Computed values

According to r²SCAN+rVV10, ordered Mg3.5Hg0.5Ta2O9 in P3, No. 143 has a unit cell volume (30 atoms) of 328.2 Å³.
According to LDA, tetragonal FeTe in P4/nmm has a unit cell volume (4 atoms) of 79.61 Å³ and a volume per atom of 19.90 Å³.
According to PET-OMAD-S (machine-learned potential), TiMo2NbC4 in C2/m, No. 12 has a unit cell volume of 164.8 Å³ and a number of atoms in the cell of 16.
At the PET-OMat-S (machine-learned potential) level, IrPdSi2 in Pmm2, No. 25 shows a cell volume V (12 atoms) of 169.1 Å³.
At the r²SCAN level, BaAl3Ge3 in Pm-3n, No. 223 shows a cell volume V of 351.5 Å³ and a number of atoms in the cell of 14.
At the r²SCAN level, Ba4CaBi2O2 in P4/mmm, No. 123 shows a unit cell volume (9 atoms) of 294.3 Å³ and a volume per atom of 32.70 Å³.
At the PET-OMat-S (machine-learned potential) level, hcp Cu in P63/mmc shows a unit-cell volume (2 atoms) of 23.61 Å³.
At the PET-OMat-S (machine-learned potential) level, Mg4Pt3In in P4/mmm, No. 123 shows a volume of the unit cell (8 atoms) of 138.0 Å³ and a volume per atom of 17.25 Å³.
According to r²SCAN+rVV10, K2ScGaBr6 in R-3 has a unit cell volume (hexagonal axes, Z = 3) of 979.2 Å³ and a volume per atom of 32.64 Å³.
At the r²SCAN+rVV10 level, Tl2PuSnTe4 in P2/m, No. 10 shows a volume of the conventional unit cell (Z = 1) of 272.8 Å³.
At the r²SCAN+rVV10 level, tellurium(IV) oxide in P21/c, No. 14 shows a cell volume V of 357.6 Å³, a number of formula units Z of 8 and a volume per atom of 14.90 Å³.
According to r²SCAN, dibarium pyrophosphate in C2/m, No. 12 has a unit cell volume (22 atoms) of 367.2 Å³ and a volume per atom of 16.69 Å³.
According to GGA-PBEsol, Al3GaN4 in Pm-3m has a unit-cell volume of 68.66 Å³, a number of formula units Z of 1 and a volume per atom of 8.582 Å³.
At the r²SCAN level, Ni2Pd in Immm, No. 71 shows a cell volume V (Z = 2) of 72.84 Å³.
At the HSE level, ordered Sn0.6Si0.2Ge0.2 in Imma, No. 74 shows a conventional cell volume of 584.3 Å³ and a number of atoms in the cell of 20.
According to r²SCAN+rVV10, Cs5In(P2Se6)2 in P42/m, No. 84 has a volume of the unit cell (Z = 2) of 1441 Å³.